Calculated properties

With DFT (PBEsol), we obtain for La3YS8 (P1) a lowest Γ-point phonon frequency excluding acoustic modes (imaginary reported as negative) of 57.13 1/cm, a relative permittivity ε_r (electronic contribution, averaged over directions) of 7.488 and a static refractive index n(0) averaged over directions of 2.736.
With DFT (PBEsol), we obtain for LiSbS (P2_1/m, no. 11) a lowest Γ-point phonon frequency excluding acoustic modes (imaginary reported as negative) of 39.52 1/cm.